Calculated properties

Within r2SCAN+rVV10, Pt1 S8 Sn3 in R-3m is found to have a vib. entropy (50 K) of 32 J/(mol K), a vib. entropy (100 K) of 97 J/(mol K), a vib. entropy (200 K) of 230 J/(mol K), a vib. entropy (298 K) of 332 J/(mol K), a vib. entropy (600 K) of 529 J/(mol K) and a vib. entropy (1000 K) of 679 J/(mol K).